Formula	Symmetry	Method	Result
Zr6Ti12O	R-3m	MACE-MPA-0 (machine-learned potential)	volume of the unit cell (hexagonal axes, Z = 3) 1053 Å³
Mg3In	P63/mmc	r²SCAN	volume of the unit cell (Z = 2) 177.8 Å³
NiThTe	P3̄m1, #164	r2SCAN+rVV10	volume of the unit cell 165.2 Å³; number of formula units Z 2
Co₂Pt₂Ni₃	Cm, #8	EAM (force field)	volume of the unit cell (Z = 2) 164.8 Å³
Rh₂Au₃Zn₄	P3̄m1, #164	SevenNet-l3i5 (machine-learned potential)	volume of the unit cell 137.1 Å³; number of formula units Z 1; volume per atom 15.24 Å³
RuCo₃Al₄	P4/mmm, #123	HSE	volume of the unit cell 93.52 Å³; number of atoms in the cell 8
KRb₅Br₆	Cm, #8	HSE	volume of the unit cell 997.0 Å³; number of atoms in the cell 24
Mn₄Sb₃	C2/m, #12	r²SCAN	volume of the unit cell (28 atoms) 581.3 Å³
Hg2Cd6S7Se	P3m1	r²SCAN	volume of the unit cell (16 atoms) 417.0 Å³; volume per atom 26.06 Å³
Pd6AuPt	P4/mmm	GGA-PBEsol	volume of the unit cell 119.0 Å³; number of formula units Z 1
Cu2SbSn	Cmmm	r²SCAN	volume of the unit cell 150.6 Å³; number of atoms in the cell 8
LiBaMgSiN₃	C2/m, #12	r2SCAN+rVV10	volume of the unit cell 369.9 Å³; number of atoms in the cell 28; volume per atom 13.21 Å³